DFT results

Task: estimate the r2SCAN result for Al2 Co1 Ni1 (P4/mmm) (in the unit cell of CoNiZn2) (remark: without LO-TO splitting).
Answer: maximum zone-center phonon frequency (no LO-TO splitting) 331 cm-1

Task: estimate the r²SCAN+rVV10 result for a neutral carbon vacancy defect (Vac_C) in C4H20MnN4Te2 (C2/c) (Wyckoff site 8f, x = 0.18, y = 0.21, z = 0.15, C-rich chemical potential).
Answer: defect formation enthalpy ΔHf 0.19 eV